Simulation summary

* AgCrTe2 (R3m): r2SCAN + spin-orbit coupling orbital moments (spins along c, Cr) 0.027 μB
* ZnCoSrGe2 (#119): r2SCAN + spin-orbit coupling orbital moments (spins along c, Co) 0.108 μB
* Cr2RhN (R3m): r2SCAN + spin-orbit coupling orbital moments (spins along b, Rh) 0.010 μB
* RhCoNb (#46): r2SCAN + spin-orbit coupling orbital moments (spins along b, Nb) 0.002 μB, orbital moments (spins along b, Co) 0.052 μB, orbital moments (spins along b, Rh) 0.010 μB, orbital moments (spins along c, Nb) -0.004 μB, orbital moments (spins along c, Co) 0.043 μB
* CaFeRuSi2 (I-4m2): r2SCAN + spin-orbit coupling orbital moments (spins along c, Ru) -0.002 μB, orbital moments (spins along a, Ru) 0.013 μB
* VMoSe4 (P-6m2): r2SCAN + spin-orbit coupling orbital moments (spins along c, V) -0.008 μB, orbital moments (spins along a, V) 0.004 μB
* NiFe3 (#123): r2SCAN + spin-orbit coupling orbital moments (spins along c, Ni) 0.040 μB, orbital moments (spins along a, Ni) 0.042 μB
* PtCoFe (#194): r2SCAN + spin-orbit coupling orbital moments (spins along c, Pt) 0.092 μB
* CuNi14Co (#38): r2SCAN + spin-orbit coupling orbital moments (spins along b, Co) 0.070 μB, orbital moments (spins along b, Cu) 0.002 μB, orbital moments (spins along c, Co) 0.075 μB, orbital moments (spins along c, Cu) 0.003 μB
* Pt3Ni3Cr2 (#47): r2SCAN + spin-orbit coupling orbital moments (spins along a, Cr) 0.072 μB, orbital moments (spins along b, Cr) 0.049 μB
* TaMnBa2S6 (#225): r2SCAN + spin-orbit coupling orbital moments (spins along c, Ta) -0.016 μB, orbital moments (spins along a, Mn) 0.009 μB, orbital moments (spins along a, Ta) 0.000 μB
* spinel Cr2MgS4: r2SCAN + spin-orbit coupling orbital moments (spins along a, Cr) -0.019 μB